Calculated properties

Compound  Symmetry  Theory  Result
SnSiO4  No. 109  rigid-ion Morse (force field)  cell volume 245.0 Å³; number of formula units Z 4
PdPt3Si4  No. 26  DFT-PBEsol  conventional cell volume (Z = 2) 237.0 Å³
silver tetrathiophosphate  No. 31  DFT-HSE06  volume of the conventional unit cell 350.3 Å³; number of formula units Z 2; volume per atom 21.89 Å³
InRu4Zr2Mg  No. 123  DFT-r2SCAN  unit cell volume 131.3 Å³; number of atoms in the cell 8